First-principles data

cubic antiperovskite Ca3GeO (#221) by r2SCAN meta-GGA => cell volume 104.8 Å³, number of formula units Z 1
tetragonal CsO2 (#139) by PET-OMAD-S (machine-learned potential) => unit cell volume (6 atoms) 132.8 Å³
ZrPt (Cmcm) by r2SCAN meta-GGA => volume of the conventional unit cell (8 atoms) 153.1 Å³, volume per atom 19.14 Å³
SrTm2S4 (#62) by r2SCAN meta-GGA => unit-cell volume 665.6 Å³, number of atoms in the cell 28
MgTi2O4 (#1) by r2SCAN+U => unit cell volume 621.0 Å³, number of formula units Z 8
Na3BiS4 (#217) by r2SCAN meta-GGA => unit-cell volume 374.1 Å³, number of formula units Z 2, volume per atom 23.38 Å³
Ga7P3As3Sb (#160) by SevenNet-l3i5 (machine-learned potential) => cell volume V (hexagonal axes) 973.1 Å³, number of formula units Z 3
Li2Ca2SbAs (#25) by DFT (PBE) => unit cell volume 143.7 Å³, number of formula units Z 1